Calculated properties

Ge2Cd2SeTe3 (P3m1) by r2SCAN+rVV10 → unit cell volume 260.9 Å³, number of atoms in the cell 8
ZnInAsTe (I2$_1$2$_1$2$_1$, #24) by r²SCAN → unit cell volume (Z = 4) 456.6 Å³
intermetallic Sc$_2$RuNi (Fm$\bar{3}$m, #225) by r²SCAN → unit cell volume 254.5 Å³, number of formula units Z 4
niobium aluminum nitride (Nb$_4$AlN$_5$) (C2/m, #12) by r²SCAN → unit cell volume 207.0 Å³, number of atoms in the cell 20
intermetallic ScAg$_2$Al (Fm$\bar{3}$m, #225) by r²SCAN → unit cell volume 282.2 Å³, number of atoms in the cell 16, volume per atom 17.64 Å³
InBPAs (Pmm2, #25) by HSE → unit cell volume (8 atoms) 156.4 Å³, volume per atom 19.55 Å³
nickel tantalate (C2/m, #12) by HSE → unit cell volume 218.6 Å³, number of atoms in the cell 18
Ag$_8$In$_7$RhTe$_8$Se$_8$ (C2, #5) by r2SCAN+rVV10 → unit cell volume (Z = 2) 1876 Å³, volume per atom 29.32 Å³
zirconium tin selenide (ZrSnSe$_4$) (Imm2, #44) by r2SCAN+rVV10 → unit cell volume 318.0 Å³, number of formula units Z 2
intermetallic Mn$_3$Co$_5$ (Pmm2, #25) by MEAM (force field) → unit cell volume (Z = 1) 91.43 Å³
indium thiobromide (Pmmn, #59) by HSE → unit cell volume (6 atoms) 183.5 Å³, volume per atom 30.59 Å³
Li$_2$SrMgAsPO$_8$ (P3, #143) by GGA-PBEsol → unit cell volume (14 atoms) 156.0 Å³